Task: estimate the DFT-r2SCAN result for Ti4CuAuN2 (P-6m2).
Answer: Ti 3d electron count per atom (filled states) 2.7, occupied Ti 3d band center relative to the Fermi level -2.50 eV, Cu 3d electron count per atom (filled states) 9.7, occupied Cu 3d band center relative to the Fermi level -3.06 eV, Au 5d electron count per atom (filled states) 9.6 and occupied Au 5d band center relative to the Fermi level -4.97 eV

Q: What does Boltzmann equation in r2SCAN give for Be2SiO4 (Pmn21)?
A: The off-diagonal share of the lattice thermal conductivity at room temperature from r2SCAN Boltzmann transport is 0.43 %, the anisotropy factor κ_lat(max)/κ_lat(min) at room temperature from the BTE with the r2SCAN meta-GGA is 1.50, the lattice thermal conductivity along the least conductive direction at room temperature (r2SCAN) is 57.9 W/m·K, the average phonon broadening relative to mode frequency at room temperature from the BTE with the r2SCAN functional is 0.39 % and the mean κ_lat at room temperature obtained by solving the phonon Boltzmann equation with r2SCAN force constants is 71.81 W/m·K.

Q: What does r2SCAN+rVV10 give for C22H12Cl2N2O (P-1)?
A: The mean Bader charge on carbon atoms is 0.14 e, the mean Bader charge on hydrogen atoms is 0.10 e, the mean Bader charge on oxygen atoms is -1.18 e, the mean Bader charge on nitrogen atoms is -1.33 e and the mean Bader charge on chlorine atoms is -0.25 e.

Q: What does DFT-HSE06 give for HfGeS4 (Cmc21)?
A: The calculated minimum direct energy gap is 1.62 eV, the calculated band gap including spin-orbit coupling is 1.51 eV and the calculated smallest same-k valence-to-conduction gap with SOC is 1.62 eV.

Q: What does DFT-r2SCAN give for Heusler LiIrGa2?
A: The imaginary dielectric function ε_2 (interband only) at 3 eV is 10 and the imaginary dielectric function ε_2 (interband only) at 5 eV is 5.9.

Task: estimate the DFT-r2SCAN result for Y12MgCu6 (Im-3).
Answer: Y 4d electron count per atom (filled states) 2.1, occupied Y 4d band center relative to the Fermi level -1.27 eV, Cu 3d electron count per atom (filled states) 9.7 and occupied Cu 3d band center relative to the Fermi level -3.45 eV

Task: estimate the DFT-r2SCAN result for BaPdCuGa (R3m).
Answer: calculated energy band gap 0.0 eV

Q: What does r2SCAN+rVV10 give for La2GeSe (P4/mmm)?
A: The lightness in the CIE L*a*b* color space is 63, the CIELAB a* (+ red, − green) is -1, the CIELAB yellow-blue coordinate b* is 2 and the colour coordinate C* (CIELAB) is 2.